1. A15 Mo3Pt in Pm-3n: DFT-PBE volume of the conventional unit cell (8 atoms) 125.4 Å³
2. Pb6SSe2Te3 in C2/m: DFT-PBEsol cell volume V 728.1 Å³, number of formula units Z 2
3. orthorhombic WP2 in Cmc21, #36: DFT-PBE conventional cell volume (12 atoms) 178.4 Å³
4. TiNbB2 in Amm2: DFT (r2SCAN) unit cell volume 87.92 Å³, number of atoms in the cell 8
5. orthorhombic Rb3NaH4Po4 in Imm2, #44: hybrid DFT (HSE06) unit cell volume (24 atoms) 783.9 Å³, volume per atom 32.66 Å³
6. rhombohedral CuNbWO6 in R3, #146: SevenNet-0 (machine-learned potential) unit cell volume (hexagonal axes) 334.0 Å³, number of atoms in the cell 27, volume per atom 12.37 Å³
7. MgNiPb in Pnma: DFT (r2SCAN) cell volume V 234.7 Å³, number of formula units Z 4, volume per atom 19.56 Å³
8. hexagonal TaTi2N3 in P63mc, #186: DFT (r2SCAN) cell volume V (Z = 2) 148.6 Å³
9. rhombohedral Hf2AsN2 in R-3m, #166: vdW-DF3-opt2 unit cell volume (hexagonal axes) 228.3 Å³, number of formula units Z 3
10. hexagonal Hf3Ni2Rh3B in P-62m, #189: DFT (r2SCAN) conventional cell volume (Z = 1) 127.1 Å³, volume per atom 14.12 Å³
11. MgHfPtPd in F-43m: DFT-PBEsol unit cell volume 267.1 Å³, number of atoms in the cell 16
12. tetragonal RbMg4P2As in P4/mmm, #123: sX-LDA conventional cell volume (Z = 1) 187.6 Å³
13. 4H-Ag in P63/mmc: DFT (r2SCAN) volume of the conventional unit cell 69.37 Å³, number of atoms in the cell 4, volume per atom 17.34 Å³
14. monoclinic KAgBeCl4 in P21/m, #11: r2SCAN+rVV10 unit cell volume (Z = 2) 320.6 Å³
15. orthorhombic Ti6Mn3TlCd2 in Cmmm, #65: hybrid DFT (HSE06) unit-cell volume 380.1 Å³, number of atoms in the cell 24, volume per atom 15.84 Å³
16. tetragonal CuScSe2 in I-42d, #122: r2SCAN+rVV10 unit-cell volume (16 atoms) 382.2 Å³
17. SnGe in I-4m2: LAK cell volume (4 atoms) 98.60 Å³
18. trigonal Ba3Bi2 in P-3m1, #164: PBEsol+D3(BJ) volume of the unit cell 212.0 Å³, number of formula units Z 1
19. cubic Laves phase LaRu2: SCAN unit cell volume 447.6 Å³, number of atoms in the cell 24
20. cubic InPb3 in Pm-3m, #221: DFT (r2SCAN) cell volume V (4 atoms) 120.2 Å³, volume per atom 30.06 Å³
21. anti-ThCr2Si2-type Gd2BiO2: PET-OMat-S (machine-learned potential) unit cell volume (Z = 2) 213.5 Å³
22. triclinic V2Ga3 in P-1, #2: PET-MAD-S 1.6 (machine-learned potential) unit cell volume 71.27 Å³, number of formula units Z 1
23. monoclinic Co2Ni3Zn4 in P2/m, #10: DFT (r2SCAN) conventional cell volume (Z = 2) 209.5 Å³
24. tetragonal Hf5S4 in I4/m, #87: DFT-PBEsol volume of the unit cell 341.2 Å³, number of formula units Z 2
25. monoclinic LaYTa2O8 in Cm, #8: DFT-PBEsol volume of the unit cell 377.9 Å³, number of atoms in the cell 24
26. KTaO3 in Pm-3m: MACE-MPA-0 (machine-learned potential) cell volume 65.48 Å³, number of atoms in the cell 5, volume per atom 13.10 Å³
27. rhombohedral CoPd2Ni4 in R3m, #160: SevenNet-l3i5 (machine-learned potential) unit cell volume (hexagonal axes, 21 atoms) 257.7 Å³
28. orthorhombic ZnTe in Pnma, #62: rev-vdW-DF2 volume of the conventional unit cell (8 atoms) 234.4 Å³
29. trigonal HgZn5Se3Te3 in P3m1, #156: PET-OMAD-S+D3(BJ) (machine-learned potential) volume of the unit cell (Z = 1) 302.1 Å³, volume per atom 25.18 Å³
30. tetragonal SrRhSiN in P4/nmm, #129: DFT (r2SCAN) unit-cell volume (Z = 2) 134.7 Å³
31. LiNbPtHg in F-43m: DFT (r2SCAN) volume of the unit cell (16 atoms) 257.5 Å³, volume per atom 16.09 Å³
32. cubic AgTeF6 in Fm-3m, #225: hybrid DFT (HSE06) unit cell volume (32 atoms) 663.0 Å³